Q: What does PBEsol+DMFT give for PdTi [Pm-3m] (at 16 GPa)?
A: The γ is 8.882 mJ/(mol K²).

Q: What does PBEsol+DMFT give for Ta₂BeCo₃ [R3̄m]?
A: The γ is 13.482 mJ/(mol K²).

Q: What does PBEsol+DMFT give for Sc₂PdSb₃ [P4̄m2] (-0.75% biaxial strain parallel to (001))?
A: The γ is 7.602 mJ/(mol K²).

Q: What does PBEsol+DMFT give for Ti₃Au₄Al [I4/mmm]?
A: The γ is 32.216 mJ/(mol K²).

Task: estimate the PBEsol+DMFT result for Ti₆Al₂O [P3̄m1] (at a pressure of 6 GPa).
Answer: γ 22.374 mJ/(mol K²)

Q: What does PBEsol+DMFT give for Mo2GeN [P63/mmc]?
A: The γ is 14.276 mJ/(mol K²).

Task: estimate the PBEsol+DMFT result for Hf₂Ta₂WRu [P4/mmm] (1/1 superlattice).
Answer: γ 15.816 mJ/(mol K²)

Q: What does PBEsol+DMFT give for TiV₅Sn₂O₂ [Amm2]?
A: The γ is 23.92 mJ/(mol K²).

Q: What does PBEsol+DMFT give for HfNi₄Ga₃ [P4/mmm]?
A: The γ is 10.272 mJ/(mol K²).

Task: estimate the PBEsol+DMFT result for the (11-20) surface of CoWP2 [P63/mmc] (6.5 Å film).
Answer: γ 9.176 mJ/(mol K²)

Q: What does PBEsol+DMFT give for palladium(II) bromide (PdBr2) [Pa3̄]?
A: The γ is 6.402 mJ/(mol K²).

Q: What does PBEsol+DMFT give for Ti₄NiGaN₂ [P6̄m2]?
A: The γ is 16.024 mJ/(mol K²).

Q: What does PBEsol+DMFT give for LiTiPt₂ [P4/mmm]?
A: The γ is 5.084 mJ/(mol K²).

Q: What does PBEsol+DMFT give for the (010) surface of Ta3W2Mo [Cmmm] (13.6 Å film)?
A: The γ is 11.322 mJ/(mol K²).

Task: estimate the PBEsol+DMFT result for Ni2SnSb [P-6m2] (+1.5% biaxial strain in the (11-20) plane).
Answer: γ 6.480 mJ/(mol K²)

Task: estimate the PBEsol+DMFT result for Co₂PtNiAl₂ (110) [P4mm] (5.9 Å thick film).
Answer: γ 47.892 mJ/(mol K²)